Crystal; Symmetry; System; Method; Result
BiScO4; P2/c, monoclinic; -; r²SCAN; "V_zz(Bi) -11.3 ×10²¹ V/m²; η of the EFG at Bi 0.09; Bi quadrupolar coupling constant C_Q (absolute value) 115 MHz; highest Bi NQR frequency 19.2 MHz; V_zz(Sc) 1.81 ×10²¹ V/m²; η of the EFG at Sc 0.45"
AgMn(PO4)2; C2/m, monoclinic; -; GW (G₀W₀@r2SCAN); "computed minimum vertical gap between the valence and conduction bands 1.79 eV; renormalisation factor Z at the valence-band maximum 0.69; Z(CBM) 0.68"
Cs4NpPu3Se8; R-3m, rhombohedral; -; r2SCAN+rVV10; m_e* (∥ ab) 8.9 m_e
C9H20Br5N; I-4; -; r2SCAN+rVV10 and r2SCAN; "Fröhlich polaron constant α of conduction electrons 3.12; polaron binding energy for electrons 45 meV; e⁻ polaron eff. mass 1.7 m_e; hole Fröhlich parameter α_h 5.94; average longitudinal optical (LO) phonon energy 14 meV"
CaAuSi; P63/mmc, hexagonal; -; r²SCAN; "saturation magnetic polarisation J_s 0.054 T; spin polarisation at the Fermi level -13 %"
TiIn; P4/mmm; -; r²SCAN; "N(E) within ~0.2 eV of E_F 0.701 states/eV per atom; Fermi-surface average of v_F 4.121 10⁵ m/s"
CuInS2(010) surface; Pna21, orthorhombic; 11.6 Å thick; HSE; "average distance from each atom to its closest neighbor 2.338 Å; height difference between the highest and lowest nuclei in the film 10.27 Å; minimum atomic pair distance r_min 2.237 Å"
SrNbO3; Imma, orthorhombic; -; r²SCAN; "interband ε_2 at 0.5 eV 0.97; interband ε_2 at 0.75 eV 0.31; interband ε_2 at 1 eV 0.21; interband ε_2 at 1.25 eV 0.19; interband ε_2 at 1.5 eV 0.17; interband ε_2 at 2 eV 0.14"